First-principles data

We ran PBEsol on TcOsAl2 (P4/mmm) and found that its cell volume V is 219.2 Å³ and its number of atoms in the cell is 16.
We ran PBEsol on NiCu$_3$Zr$_{12}$ (No. 139) and found that its unit cell volume (32 atoms) is 620.2 Å³.
When zinc-blende CdSe (F-43m) is calculated with Stillinger-Weber (force field), the conventional cell volume (Z = 4) is 221.5 Å³.
When RePbF$_6$ (No. 148) is calculated with r2SCAN (remark: doubtful: it relaxed to a cell whose proportions differ from the given one's by over 8%), the unit cell volume (hexagonal axes) is 398.8 Å³ and the number of formula units Z is 3.
We ran r2SCAN on KPF$_6$ (No. 148) and found that its cell volume (hexagonal axes, 24 atoms) is 310.6 Å³ and its volume per atom is 12.94 Å³.
We ran r2SCAN on In$_2$GaN$_3$ (No. 9) and found that its unit-cell volume (24 atoms) is 338.6 Å³ and its volume per atom is 14.11 Å³.
When HfZn$_2$GeO$_6$ (No. 146) is calculated with PBEsol, the unit-cell volume (hexagonal axes, Z = 3) is 314.4 Å³.
When Al$_2$NbZr$_3$C$_2$ (No. 156) is calculated with PBEsol, the cell volume V is 129.8 Å³, the number of atoms in the cell is 8 and the volume per atom is 16.23 Å³.
When Al$_4$W$_{29}$TiBaGe$_2$B$_{32}$ (No. 10) is calculated with r2SCAN, the conventional cell volume (Z = 1) is 776.9 Å³ and the volume per atom is 11.26 Å³.
We ran r2SCAN on AuPd$_4$Fe (No. 47) and found that its unit-cell volume is 90.00 Å³ and its number of formula units Z is 1.
When Li$_2$SiS$_3$ (No. 36) is calculated with r2SCAN, the unit cell volume (Z = 4) is 469.4 Å³.
When Co$_3$IrSi$_4$ (No. 146) is calculated with PBEsol, the unit cell volume (hexagonal axes, Z = 3) is 271.5 Å³ and the volume per atom is 11.31 Å³.
We ran PET-OMat-S (machine-learned potential) on Al$_3$B$_2$As$_5$ (No. 44) and found that its cell volume V is 387.5 Å³, its number of formula units Z is 2 and its volume per atom is 19.37 Å³.
We ran PBEsol on Ga$_4$Pt$_2$CaSr (No. 38) and found that its unit cell volume is 319.0 Å³ and its number of formula units Z is 2.
When ordered Mg$_{0.375}$Hg$_{0.625}$O (No. 6) is calculated with MACE-MPA-0 (machine-learned potential), the cell volume V is 253.0 Å³ and the number of atoms in the cell is 16.
When W3B4 (Immm) is calculated with r2SCAN, the unit cell volume is 135.0 Å³ and the number of formula units Z is 2.